First-principles data

We ran r2SCAN+rVV10 on a-Si<sub>0.62</sub>Al<sub>0.26</sub>Li<sub>0.12</sub>O<sub>x</sub> (remark: a learned potential made the glass; this method failed its lab check; its conductivities tend to be low) and found that its AF thermal conductivity at 600 K is 1.23 W/m·K. When MoTlK<sub>2</sub>Cl<sub>8</sub> (P2/m) is calculated with r2SCAN+U+rVV10, the shortest Mo–Cl distance is 2.44 angstrom, the shortest Tl–Cl distance is 2.48 angstrom and the shortest K–Cl distance is 3.00 angstrom. We ran r2SCAN meta-GGA on NiVB (Cmcm) and found that its B–B nearest-neighbor distance is 1.74 angstrom, its shortest Ni–B distance is 2.11 angstrom and its shortest V–B distance is 2.24 angstrom. We ran r2SCAN+rVV10 on SrSb<sub>3</sub> (C2/m) and found that its 5s-projected electron count per Sb site in the occupied bands is 1.8, its occupied Sb 5s band centre relative to E<sub>F</sub> is -9.43 eV, its 5p-projected electron count per Sb site in the occupied bands is 3.6 and its occupied Sb 5p band centre relative to E<sub>F</sub> is -2.87 eV. We ran r2SCAN meta-GGA on TaSc<sub>2</sub>Ca<sub>3</sub>N<sub>6</sub> (C2/m) and found that its shear modulus is 112 GPa, its E-modulus is 275 GPa, its ν is 0.23, its calculated density is 5.20 g/cm^3, its bulk modulus under hydrostatic loading is 169 GPa and its A<sub>U</sub> is 0.05. When Tl<sub>2</sub>AgNaS<sub>2</sub>Se<sub>2</sub> (C2) is calculated with r2SCAN meta-GGA, the direction-averaged hole mass m<sub>h</sub> (harmonic mean) is 0.271 m₀ and the maximum phonon frequency at Γ (simulation cell) is 268.8 1/cm. We ran r2SCAN+U on NiSbO4 (I41md) and found that its elastic stiffness C11 is 365 GPa, its elastic stiffness C12 is 13.8 GPa, its elastic stiffness C13 is 143 GPa, its elastic stiffness C33 is 379 GPa, its elastic stiffness C44 is 101 GPa and its elastic stiffness C66 is 36.5 GPa. When In<sub>2</sub>ZrSc<sub>5</sub> (Pbam) is calculated with r2SCAN meta-GGA, the magnon bandwidth is 699 meV. We ran r2SCAN meta-GGA on GaIr<sub>4</sub>La<sub>2</sub>P<sub>3</sub> (P-4m2) and found that its CIELAB lightness is 72, its CIELAB red-green coordinate a* is 3, its CIELAB yellow-blue coordinate b* is 3 and its chroma C* is 4. When HfPdBa<sub>2</sub>O<sub>6</sub> (Fm-3m) is calculated with HSE06 hybrid DFT, the calculated bandgap is 2.9 eV. When p-type transport in ZrMg<sub>6</sub>S<sub>8</sub> (Fm-3m) is calculated with HSE06 + spin-orbit coupling, the Seebeck coefficient α for a doping density of 1e+18/cm³ at 900 K is 770 uV/K, the Seebeck coefficient α for a doping density of 1e+19/cm³ at 900 K is 572 uV/K, the Seebeck coefficient α for a doping density of 1e+20/cm³ at 900 K is 375 uV/K and the Seebeck coefficient α for a doping density of 1e+21/cm³ at 900 K is 184 uV/K. We ran r2SCAN+rVV10 on Yb<sub>3</sub>Si<sub>5</sub>(10-11) on a SrO<sub>2</sub>(001) substrate and found that its closest atomic contact across the interface is 1.63 angstrom and its interface dipole is -0.24 eV.